Calculated properties

| crystal | symmetry | system | theory | result |
|---|---|---|---|---|
| hexagonal La$_{2}$Pd$_{2}$GeSb | P$\bar{6}$m2 | - | DFT-r2SCAN | maximum ρλ over the transport axes 104 ×10⁻¹⁶ Ω m² |
| wurtzite gallium mononitride | - | Zn–Sc defect pair (Zn$_{\mathrm{Ga}}$–Sc$_{\mathrm{Ga}}$) | DFT-HSE06 | (0/1-) level relative to the valence band maximum 0.34 eV; (0/1-) level's depth below the conduction band minimum 2.86 eV |
| rhombohedral La$_{8}$Bi$_{3}$AsTe$_{4}$ | R$\bar{3}$m | - | r²SCAN+rVV10 | ε″ (interband, 0.5 eV) 7.6; ε″ (interband, 0.75 eV) 3.2; ε″ (interband, 1 eV) 1.4; ε″ (interband, 1.25 eV) 0.92; ε″ (interband, 1.5 eV) 1.5; ε″ (interband, 2 eV) 5.4 |
| Ni2GaSe3 | Cc | - | DFT-r2SCAN | minimum nickel–selenium bond distance d$_{min}$ 2.35 angstrom; minimum gallium–selenium bond distance d$_{min}$ 2.41 angstrom |